Simulation summary

Task: estimate the r2SCAN result for Ca4Sb2BrCl in I-4m2.
Answer: unit cell volume 491.4 Å³ and number of atoms in the cell 16

Task: estimate the r2SCAN result for HfZrPt in P4/mmm.
Answer: cell volume V (Z = 2) 117.5 Å³ and volume per atom 19.58 Å³

Q: What does optB86b-vdW give for Ta3Al in Cmcm?
A: The unit-cell volume (Z = 4) is 276.8 Å³ and the volume per atom is 17.30 Å³.

Task: estimate the r2SCAN result for MgFeRh4Al2 in P4/mmm.
Answer: unit cell volume (8 atoms) 108.1 Å³

Q: What does r2SCAN give for Ti3B4 in Immm?
A: The unit cell volume is 135.5 Å³, the number of atoms in the cell is 14 and the volume per atom is 9.680 Å³.

Q: What does r2SCAN give for Ga2Al3Sb5 in Imm2?
A: The conventional cell volume is 585.7 Å³ and the number of formula units Z is 2.

Task: estimate the SevenNet-0 (machine-learned potential) result for Sn2GeSeTe2 in P3m1.
Answer: cell volume 181.3 Å³, number of atoms in the cell 6 and volume per atom 30.22 Å³

Task: estimate the r2SCAN result for Lu3Ni3Pb4 in I-43d.
Answer: cell volume 868.0 Å³, number of formula units Z 4 and volume per atom 21.70 Å³